First-principles data

Calculations on Cd5Te4Cl2 (space group C2/c) with r2SCAN+rVV10 yield a total spin moment of 0.00 μB per formula unit.
With r2SCAN, we obtain for Al4B4MoW3 (space group Pmm2) a total spin moment of 0.00 μB per formula unit.
Calculations on B3Li2NO4 (space group I-4m2) with r2SCAN yield a total spin moment of 0.00 μB per formula unit.
With r2SCAN, we obtain for LiNb2N4 (space group Pmm2) a total spin moment of 1.00 μB per formula unit.
With r2SCAN, we obtain for L10 MnPd a total spin moment of 0.00 μB per formula unit.
Calculations on MgMnFe2N (space group P4/mmm) with PBEsol (remark: another spin order may be lower) yield a total spin moment of 4.04 μB per formula unit.
Calculations on Pb7Bi2VO12 (space group C2) with PBE+U (remark: another spin order may be lower) yield a total spin moment of 0.99 μB per formula unit.
With r2SCAN, we obtain for AlFe3Ga (space group R-3m) a total spin moment of 6.43 μB per formula unit.